{"compound": "BaCoRhAs2", "space_group": "I-4m2", "method": "r2SCAN meta-GGA", "TMF [K]": 540, "width of the magnon spectrum [meV]": 268, "highest magnon speed [km s⁻¹]": 78}
{"compound": "Mg2VCl6", "space_group": "C2/m", "method": "r2SCAN+U+rVV10", "TMF [K]": 62, "Weiss temperature [K]": -64, "width of the magnon spectrum [meV]": 10, "highest magnon speed [km s⁻¹]": 5.7}
{"compound": "LaCo", "space_group": "R-3m", "method": "r2SCAN meta-GGA", "TMF [K]": 1990, "Weiss temperature [K]": 1990, "width of the magnon spectrum [meV]": 980}
{"compound": "Na5MnZr2F15", "space_group": "Cmcm", "method": "r2SCAN+U", "TMF [K]": 28, "Weiss temperature [K]": -28, "width of the magnon spectrum [meV]": 2.9, "highest magnon speed [km s⁻¹]": 1.6}
{"compound": "CaMg14TiO16", "space_group": "Pmmm", "method": "r2SCAN meta-GGA", "TMF [K]": 169, "Weiss temperature [K]": -160, "width of the magnon spectrum [meV]": 46, "highest magnon speed [km s⁻¹]": 30, "minimum spin-wave velocity [km s⁻¹]": 0.81}
{"compound": "La4MnSe7", "space_group": "Cm", "method": "r2SCAN+rVV10", "TMF [K]": 19, "Weiss temperature [K]": -23}
{"compound": "Lu2Ir2O7", "space_group": "Fd-3m", "method": "r2SCAN meta-GGA", "TMF [K]": 270, "Weiss temperature [K]": 270}
{"compound": "La12Co5Bi", "space_group": "Immm", "method": "r2SCAN meta-GGA", "TMF [K]": 321, "Weiss temperature [K]": 265}